Computed values

rhombohedral HgCd₄STe₄ in R3m / PET-OMAD-S (machine-learned potential) / volume of the conventional unit cell (hexagonal axes) 969.0 Å³ / number of atoms in the cell 30
tetragonal SbCl₄F in I4̄ / r2SCAN+rVV10 / volume of the conventional unit cell 1270 Å³ / number of formula units Z 8
CaYOs4 in F-43m / r2SCAN / volume of the conventional unit cell 429.4 Å³ / number of atoms in the cell 24
tetragonal PbAl₂Te₄ (lead aluminum telluride) in I4̄2m / HSE06+D3 / volume of the conventional unit cell 490.3 Å³ / number of atoms in the cell 14
tetragonal Rb₂OsO₄ (rubidium osmium oxide) in I4̄2m / PBEsol0 / volume of the conventional unit cell (14 atoms) 344.0 Å³
orthorhombic Gd-Lu-Cd compound GdLu₂Cd₃ in Cmmm / r2SCAN / volume of the conventional unit cell (Z = 2) 299.9 Å³
LiAgRa2F6 in Fm-3m / r2SCAN+rVV10 / volume of the conventional unit cell 604.8 Å³ / number of atoms in the cell 40
monoclinic Zr-Nb-Ru compound ZrNb₅Ru₆ in P2/m / r2SCAN / volume of the conventional unit cell 192.1 Å³ / number of atoms in the cell 12
trigonal InGaAlSb₃ (indium gallium aluminum antimonide) in P3m1 / PBE / volume of the conventional unit cell 193.2 Å³ / number of atoms in the cell 6 / volume per atom 32.20 Å³
orthorhombic Pb₂STe in Pmc2₁ / PBEsol / volume of the conventional unit cell 252.6 Å³ / number of formula units Z 2
monoclinic Pr₂ZnMnO₆ (praseodymium zinc manganese oxide) in C2/m / r2SCAN+U / volume of the conventional unit cell (Z = 2) 233.2 Å³
tetragonal SnSiSe₄ in I4̄ / PBE / volume of the conventional unit cell 370.2 Å³ / number of formula units Z 2
Th3C2N3 in Cm / PBE / volume of the conventional unit cell 266.7 Å³ / number of formula units Z 2
rhombohedral AlHF₄ in R3 / r2SCAN / volume of the conventional unit cell (hexagonal axes, Z = 9) 680.9 Å³
cubic Ti₆PtTe (titanium platinum telluride) in Pm3̄ / r2SCAN / volume of the conventional unit cell 132.8 Å³ / number of atoms in the cell 8
KNa2P in Pmmn / WC / volume of the conventional unit cell (8 atoms) 222.8 Å³
trigonal Sn₃STe₅ in P3m1 / LDA / volume of the conventional unit cell 248.0 Å³ / number of formula units Z 1
triclinic C₁₃H₁₅NO₆ in P1̄ / r2SCAN+rVV10 / volume of the conventional unit cell (Z = 2) 637.0 Å³
Heusler AlMnNi₂ / r2SCAN / volume of the conventional unit cell 191.7 Å³ / number of formula units Z 4
double perovskite WCuSr₂O₆ / vdW-DF-cx (remark: doubtful) / volume of the conventional unit cell 247.1 Å³ / number of atoms in the cell 20
orthorhombic La-Au-Pt compound LaAuPt₂ in Cmcm / PET-MAD-S 1.6 (machine-learned potential) / volume of the conventional unit cell (Z = 4) 334.8 Å³
trigonal BaGaNpO₆ (barium gallium neptunium oxide) in P312 / r2SCAN / volume of the conventional unit cell (9 atoms) 142.7 Å³ / volume per atom 15.86 Å³
tetragonal Pd-Ni-Bi compound Pd₆NiBi in P4/mmm / PET-OMat-S (machine-learned potential) / volume of the conventional unit cell (8 atoms) 127.9 Å³ / volume per atom 15.99 Å³
trigonal Ga₃PAsSb in P3m1 / PBEsol / volume of the conventional unit cell (6 atoms) 142.1 Å³ / volume per atom 23.68 Å³